First-principles data

## Mg2CuPt3Zn6 (space group Imm2, no. 44)
SevenNet-l3i5 (machine-learned potential) results
unit cell volume (Z = 2): 394.4 Å³

## GaIn2N3 (space group P3m1, no. 156)
PBEsol results
unit cell volume: 169.2 Å³
number of atoms in the cell: 12

## Al3CO2 (space group P21/c, no. 14)
r²SCAN+rVV10 results
unit cell volume: 301.7 Å³
number of atoms in the cell: 24

## Sn2GePb5 (space group Pm, no. 6)
PET-MAD-S 1.6 (machine-learned potential) results
unit cell volume: 300.3 Å³
number of atoms in the cell: 8